Simulation summary

TaFeCoSi (F-43m) / PBEsol / volume per atom 12.2 Å³ per atom